According to r2SCAN with HSE06 band edges, the H interstitial (H<sub>i</sub>) in scheelite hafnium germanate (under the most favorable growth conditions for the defect) has a formation energy with Fermi level in mid gap of 1.46 eV.
At the HSE06 level, ScSbTe (#129) shows a calculated band gap of 0.00 eV.
According to r²SCAN, SnNi<sub>2</sub>Lu<sub>6</sub> (#71) has a mean Bader basin volume (Lu) of 20.2 Å³, a mean Bader basin volume (Ni) of 24.5 Å³ and a mean Bader basin volume (Sn) of 39.5 Å³.
At the r2SCAN+rVV10 level, C16H24B2P2 (P-1) shows a calculated band gap of 4.23 eV.
At the r²SCAN level, AgK<sub>2</sub>RbF<sub>4</sub> (#63) shows an electrons per atom (filled shells, F 2p) of 5.8 and a band centre from the valence band top (filled shells, F 2p) of -2.25 eV.
In experiments on Rb2Co(SO4)2·6H2O (P21/c), the density is 2.56 g/cm³ (298 K). At the r2SCAN+U level, Rb<sub>2</sub>Co(SO<sub>4</sub>)<sub>2</sub>·6H<sub>2</sub>O Tutton's salt shows an energy above hull of 0.0 meV/atom and a density of 2.58 g/cm³.
According to HSE06, Pt<sub>2</sub>FeMg (#123) (+0.5% biaxial strain parallel to (001)) has a lowest optical phonon at the zone centre (negative if imaginary) of 75.69 cm⁻¹.
According to r2SCAN+rVV10, Ir(001) on B-ended MoB2(0001) (rhombohedral MoB2 structure) has a work of separation of 5.01 J/m², a work of adhesion (at most twice the metal's surface energy) of 5.01 J/m², a contact angle of 66 degrees and a spacing of 1.89 Å.